IrLaGeP [P4/nmm] was studied in r²SCAN, where its lightness (L*) equals 71, its a* value equals -3, its CIELAB b* equals -1 and its chroma in the CIE L*a*b* colour space equals 3. Within r²SCAN, Ta2Mg3O8 [C2/c] (evaluated at temperature T = 600 K) is found to have a κ_lat of 2.9 W m-1 K-1, a monoisotopic lattice thermal conductivity of 2.9 W m-1 K-1, a phonon thermal conductivity κ_ph in grains of size 100 nm of 2.4 W m-1 K-1, a lattice heat diffusivity of 0.94 mm²/s, a C_V of 3.07 MJ/(m³ K) and a C_v-weighted anharmonic phonon linewidth as % of frequency of 4.3. Within r²SCAN, AlW5 [Cmmm] is found to have an ω_p of 3.95 eV, an rms Fermi velocity ⟨v_F²⟩^(1/2) of 4.80 ×10⁵ m/s, a figure of merit ρ_0λ of 16.1 ×10⁻¹⁶ Ω m², an ω_p,min of 3.16 eV, a largest principal value of ω_p of 4.46 eV and a resistivity–mean free path product along the best axis of 12.9 ×10⁻¹⁶ Ω m². Within PBEsol, TlLi2Cl3 [P-4m2] is found to have a volume of 22.4 Å³ per atom. Nd3CuSiS7 [P63] was studied in r²SCAN shifted to the HSE06 gap, where its n_o(589 nm) equals 2.74 and its refractive index n in the crystallographic c direction at λ = 589 nm equals 2.62. Within r²SCAN, IrVHf [Imma] is found to have a density of electronic states at ε_F of 0.58 per eV per atom. Cd3SbClI2 [Pm] was studied in HSE12s, where its calculated bandgap equals 1.33 eV. AlMoOF2 [P4/mmm] (same cell size and shape as MoInOF2) was studied in MS0 (remark: doubtful), where its magnetization M equals 0.22 μ_B/atom. Within r²SCAN, K5PO4F2 [Amm2] is found to have an E above hull of 50 meV/atom, an E_coh per atom of 4.25 eV/atom and a D_calc of 2.55 g/cm3. Within r²SCAN, the (01-15) surface plane of IrZr8Ni3N8Se8 [R-3m] is found to have an E_surf of 0.93 J/m2. Conduction electrons in VZn2BiO6 [P-1] was studied in r²SCAN with spin–orbit coupling, where its thermopower at 900 K for a doping level of 1e+18 cm⁻³ equals -813 uV/K, its thermopower at 900 K for a doping level of 1e+19 cm⁻³ equals -615 uV/K, its thermopower at 900 K for a doping level of 1e+20 cm⁻³ equals -416 uV/K and its thermopower at 900 K for a doping level of 1e+21 cm⁻³ equals -217 uV/K. KTeOF3 [P4_2/n] was studied in r²SCAN, where its calculated E_g (direct) equals 4.90 eV and its bandgap calculated with spin–orbit coupling (SOC) equals 4.82 eV.